Simulation summary

Li4TaCo3O8 (R-3m, rhombohedral)
functional: MACE-MPA-0 (machine-learned potential)
unit-cell volume (hexagonal axes, Z = 3): 462.6 Å³

Nb2TiMoO8 (Cm, monoclinic)
functional: PET-OMat-S (machine-learned potential)
remark: not the ground state
unit-cell volume: 335.1 Å³
number of atoms in the cell: 24

Nb3CrAl2C2 (P3m1, trigonal)
functional: r²SCAN
unit-cell volume: 109.4 Å³
number of atoms in the cell: 8

In4N2PSb (P3m1, trigonal)
functional: PET-OMat-S (machine-learned potential)
unit-cell volume: 181.4 Å³
number of formula units Z: 1

LaY3S4 (Pm-3m, cubic)
functional: r²SCAN
unit-cell volume: 178.5 Å³
number of atoms in the cell: 8

Al5P3Sb2 (R3m, rhombohedral)
functional: PET-OMat-S (machine-learned potential)
unit-cell volume (hexagonal axes): 728.7 Å³
number of formula units Z: 3

MgZnY4Sc2N2 (I4/mmm, tetragonal)
functional: r²SCAN
unit-cell volume (20 atoms): 416.6 Å³

AuScS2 (R-3m, rhombohedral)
functional: r2SCANh
unit-cell volume (hexagonal axes, Z = 3): 272.8 Å³